Within diffusion Monte Carlo on cohesion (with LDA's fixed nodes), BaAl2Te4 (barium aluminum telluride) (P4/nbm) is found to have a cohesive energy by diffusion Monte Carlo of 3.82 eV per atom. ZrS (zirconium sulfide) (P4/nmm) was studied in hybrid DFT (HSE06), where its calculated band gap equals 0.00 eV. When ZrS (NaCl type, Fm-3m) is measured, the band gap is 0 eV (a metal, no gap). Ba2CuAu6Ge (barium copper gold germanide) (R-3m) was studied in DFT (r2SCAN), where its absorption of a small sphere in water (400 to 700 nm) equals 24 μm²/μm³ and its absorption of a small sphere in water (700 to 1350 nm) equals 7.5 μm²/μm³. CB electrons in Ca5GeSe6 (C2/m) was studied in r2SCAN with spin–orbit coupling, where its Seebeck coefficient at 600 K (doping 1e+18 per cm³) equals -593 μV/K, its Seebeck coefficient at 600 K (doping 1e+19 per cm³) equals -395 μV/K, its Seebeck coefficient at 600 K (doping 1e+20 per cm³) equals -206 μV/K and its Seebeck coefficient at 600 K (doping 1e+21 per cm³) equals -57 μV/K. α-BaZrF6 was studied in DFT (r2SCAN) (remark: without LO-TO splitting), where its highest zone-center phonon frequency equals 567 cm⁻¹. Within r2SCAN+rVV10, cubic RbGeI3(110) with a cubic ErSb(100) overlayer is found to have a shortest distance across of 2.76 Å and an interface dipole of -0.33 eV. Within DFT (r2SCAN), Pr3Si2O8Cl (C2/c) (at a temperature of 300 K) is found to have a lattice thermal conductivity within one 100 nm grain (a) of 1.4 W/(m K), a lattice thermal conductivity within one 100 nm grain (b) of 1.4 W/(m K) and a lattice thermal conductivity within one 100 nm grain (c) of 1.8 W/(m K). Within r2SCAN+rVV10, Ba2MnTe2F2 (P-4m2) is found to have a bulk modulus of 45 GPa. Within DFT (r2SCAN), Ti8Ni3Pd intermetallic (P4/mmm) is found to have a unscreened plasma energy of free electrons of 4.08 eV, a least unscreened plasma energy over polarisations of 3.10 eV, a lowest plasmon of 15.20 eV, a plasmonic quality −ε1/ε2 at 633 nm of 0.15, a sunlight absorbed by an opaque piece of 39 % and a daylight through a 10 nm film of 19 %. Within hybrid DFT (HSE06), ordered Ba2Ir2GaSi0.5Ge0.5 (I4mm) is found to have a calculated band gap of 0.00 eV. CaAu4Zn2 (I4/mmm) was studied in DFT (r2SCAN), where its mean Bader basin volume (Ca) equals 12.8 Å³, its mean Bader basin volume (Au) equals 22.4 Å³ and its mean Bader basin volume (Zn) equals 12.7 Å³. Pr on Sn's site in SnGeS3 (P21/c) (in the growth that favours it most) was studied in r2SCAN+rVV10 with HSE06 band edges (remark: further charges may be stable), where its formation energy with Fermi level at valence band top (charge +1) equals -0.21 eV, its formation energy with Fermi level at valence band top (charge 0) equals 1.24 eV, its formation energy with Fermi level at valence band top (charge -1) equals 2.11 eV and its formation energy with Fermi level at valence band top (charge -2) equals 3.35 eV. AgCr2S4 (silver chromium sulfide) (Fd-3m) was studied in DFT (r2SCAN), where its shear modulus equals 22.5 GPa, its Young's modulus equals 62.1 GPa, its Poisson ratio equals 0.38, its density equals 4.33 g/cm³, its hydrostatic bulk modulus equals 86.7 GPa and its universal anisotropy index equals 0.40. Ba5P5Br3 (C2/m) was studied in r2SCAN+rVV10, where its volume equals 32.6 Å³ per atom. CoNi2Zn (P4/mmm) was studied in DFT-PBEsol (remark: doubtful), where its magnetocrystalline anisotropy (positive for an easy axis) equals -0.017 meV/atom and its magnetocrystalline anisotropy per volume (positive for an easy axis) equals -0.244 MJ/m³. CdZn2STe2 (I-4m2) (ε_[001] = +3%, uniaxial) was studied in DFT-PBEsol, where its lowest optical phonon at the zone centre (negative if imaginary) equals 37.62 cm⁻¹. Within r2SCAN+SOC, a neutral Rh monovacancy (site 2 of 3) in Ca2Rh4InSb3 (calcium rhodium indium antimonide) (P-4m2) (cell size N_atoms = 30) is found to have a density of states within about 0.4 eV of the Fermi level of 0.561 states/eV per atom. Within DFT (r2SCAN), Sr2MoOS3 (P1) is found to have a density of 4.21 g/cm³, an energy above competing phases of 124 meV/atom, a cohesive energy of 4.96 eV/atom and a states at Fermi level of 0.19 per eV per atom. Y2Ir3PtGe4 (P-4m2) was studied in DFT (r2SCAN), where its volume equals 17.8 Å³ per atom. Within r2SCAN with spin–orbit coupling, Sc2GeS4 (Pnma) is found to have a undoped conductivity over relaxation time (900 K) of 0.0014 ×10¹⁸ per Ω m s. Within hybrid DFT (HSE06), a (-221)-oriented surface of Mg4TiN4 (magnesium titanium nitride) (P-1) (MgN (out of Mg4TiN4) termination above Mg3TiN3 (out of Mg4TiN4) and Mg4TiN4, from the bulk band edges) is found to have a surface electron affinity of 2.33 eV. Within DFT (r2SCAN), Sc2GeSe (Pmmn) is found to have a volume of 20.9 Å³ per atom. Within r2SCAN+rVV10 with HSE06 band edges, Dy substituting for Sn in ZrSnF6 (zirconium tin fluoride) (P2/c) is found to have a unpaired electrons outside 4f shells (charge +1) of 0.00, a unpaired electrons outside 4f shells (charge 0) of 1 and a unpaired electrons outside 4f shells (charge -1) of 0.00. Cl on O's site in TeSeO4 (Cc) (site 4a at 0.5 0.25 0.82) was studied in hybrid DFT (HSE06), where its transition level above valence band (+1/-1) equals 2.37 eV and its transition level below conduction band (+1/-1) equals 1.82 eV. Pm-3m ZrRh3(110) on Fddd Sc2Se3(001) was studied in r2SCAN+rVV10, where its shortest distance across equals 2.59 Å and its interface dipole equals -0.07 eV. Sr4LaSe5 (strontium lanthanum selenide) (I4/mmm) was studied in r2SCAN+rVV10 (remark: metallic, and in good metals electrons carry most of the heat), where its bulk over shear modulus equals 1.59, its longitudinal sound speed equals 4.40 km/s, its transverse sound speed equals 2.58 km/s, its mean sound speed equals 2.86 km/s, its Debye temperature equals 274 K and its minimum lattice thermal conductivity equals 0.55 W/(m K). CrF5 (C2/c) was studied in r2SCAN+U+rVV10, where its hole mass (along b) equals 9.1 m_e, its hole mass (at 2° from c) equals 9.1 m_e and its hole mass (at 2° from the normal to the bc plane) equals 22 m_e. Within r2SCAN+D4, the (100) α-Li2Te2O5 surface is found to have a surface energy of 0.18 J/m². RbFeP2O7 (P2_1/c) was studied in r2SCAN+U, where its net magnetic moment equals 0.00 μB per atom. Within DFT-PBEsol, Pd5Au2O8 (palladium gold oxide) (P2_1/c) is found to have a formation energy of -0.36 eV per atom. Within hybrid DFT (HSE06), NaScPuCl6 (sodium scandium plutonium chloride) (P-31c) is found to have a calculated least direct gap of 1.07 eV. Within hybrid DFT (HSE06), CdFeNpO6 (cadmium iron neptunium oxide) (P4_2nm) is found to have a sizes of the largest moments within atomic spheres (Fe) of 4.03 μB and a sizes of the largest moments within atomic spheres (O) of 0.10 μB.